compound	space group	case	method	remark	result
Pd₂MnAl	P4/mmm	-	r2SCAN	-	electric field gradient Vzz at Pd -2.51 ×10²¹ V/m²; asymmetry parameter η of the Pd EFG tensor 0.33; Pd quadrupolar coupling constant CQ (absolute value) 40.0 MHz; highest pure quadrupole resonance frequency of palladium 11.8 MHz; electric field gradient Vzz at Mn 2.05 ×10²¹ V/m²; asymmetry parameter η of the Mn EFG tensor 0.00
VSF₃	P2₁/c	-	HSE06	-	size of the largest magnetic moment inside any vanadium atomic sphere 1.41 μ_B
BaFe₂H₆	P6/mmm	-	r2SCAN	-	density of states at the Fermi energy 0.16 per eV per atom
Au5GeSb	P4/mmm	-	r2SCAN	-	density of states within about 0.2 eV of the Fermi energy 0.246 states/eV per atom
Na₂RuH₂F₈	C2/m	Ru-99 Mossbauer data	r2SCAN	-	ruthenium isomer shift referenced to metallic ruthenium -0.34 mm/s; signed quadrupole coupling constant (QCC) of Ru 1.74 mm/s; electric field gradient Vzz at Ru 22.5 ×10²¹ V/m²; asymmetry parameter η of the Ru EFG tensor 0.41
GaN–a-Hf₂Y₂O₇ interface	-	-	r2SCAN	a learned potential made the glass	gate insulator density ρ_ins 7.04 g/cm^3; electronic dielectric constant of the gate insulator 3.93
BiMo2O7	Cmcm	-	r2SCAN+rVV10	-	D_calc 6.49 g/cm^3; E_compound − E_competing phases 28 meV per atom; atomisation energy per atom 5.40 eV per atom; Fermi-level density of states 0.15 per eV per atom
CrCl₂F₄	C2/m	-	r2SCAN+rVV10	-	net spin moment 0.35 Bohr magnetons per atom
ordered Hg₀.₅Mg₀.₅Se	Cmc2₁	-	TM	-	electron effective mass 0.24 m0
YZrIn₂	Fm3̄m	-	TM	-	density of states within about 0.2 eV of the Fermi energy 1.193 states/eV per atom; mean magnitude of the group velocity on the Fermi surface 2.834 10⁵ m/s
Zr₄Sc₂C₃	C2/m	-	r2SCAN	-	a-axis lattice constant 5.774 angstrom; lattice constant b 10.01 angstrom; c lattice constant 5.742 angstrom; D_calc 5.211 g/cm^3; ⟨dNN⟩ 2.290 angstrom; β angle of the conventional unit cell 109.5 °
BaGa₂I₆	R3	-	r2SCAN+rVV10	-	mean atomic volume 43.4 Å³/atom
cristobalite-type BPO₄	I4̄	-	derived from diffusion Monte Carlo on cohesion (with LDA's fixed nodes) and from the RPA on formation and cohesion (on r2SCAN's orbitals)	-	cohesive-energy deficit in the random-phase approximation (RPA) 0.35 eV per atom
Sr₂CaSnO	P4/mmm	-	MACE-MPA-0+D3(BJ) (machine-learned potential)	without LO-TO splitting	highest phonon wavenumber at q = 0 (without LO–TO splitting) 265 cm⁻¹
Li4Ni3Ti5O16	Cm	-	r2SCAN+U+rVV10	-	calculated minimum vertical gap between the valence and conduction bands 0.46 eV
Cs2LaUSe4	P2/m	-	r2SCAN+rVV10	-	magnetisation μ0M 0.13 T
Ba₀.₂₅Sr₀.₇₅WO₄	I4₁/a	randomly mixed alloy	HSE06	-	gap from the valence-band maximum to the conduction-band edge at zone-boundary k = (0, 0, 1) 6.22 eV; band gap from the valence band maximum to the conduction band edge near k = (0.36, 0.54, 0) 6.32 eV; band gap from the valence band maximum to the conduction band edge near k = (0.3, 0.06, 1) 6.42 eV
ML MoTe₂–a-TiO₂ interface	-	-	dielectric-dependent PBE0	a learned potential made the glass; this method failed its lab check	calculated forbidden gap width of the dielectric 4.661 eV
GdPdPtIn	P6₃mc	-	r2SCAN	-	unscreened intraband plasma energy 4.78 eV; lowest principal unscreened plasma frequency 4.10 eV; lowest bulk plasmon energy 12.00 eV; localised surface plasmon Q factor (−ε1/ε2) for 633 nm light 0.40; opaque-surface solar absorptance α_sol 39 %; daylight transmittance of a 10 nm film 42 %
Th3Co3Sb4	I-43d	-	r2SCAN	-	D_calc 10.1 g/cm^3
(100) CaCu₄In surface	F4̄3m	half a plane of Ca termination above 2 Cu	r2SCAN	-	isotropic surface stress f (tensile positive) 1.5 N/m
CsK₂BP₂	C2/c	-	r2SCAN+rVV10 shifted to the HSE06 gap	-	refractive index n for 589 nm light polarised at 42° to the c axis 2.05; refractive index along the b axis at 589 nm 2.06; real part of the refractive index at 589 nm with the electric field 22° off the a axis 3.00
Ga3AlAs2Bi2	Pmm2	-	SCAN+rVV10	-	calculated band gap 0.00 eV
CaF2	Fm-3m	Na on Ca's site next to O on F's site	PBE0	the host may rearrange around Na_Ca–O_F(+1); the host may rearrange around O_F(+1)	binding energy Eb for Na_Ca (q = 0) + O_F (q = +1) -> (Na_Ca-O_F) (q = +1) (energy cost of separating the pair) 1.50 eV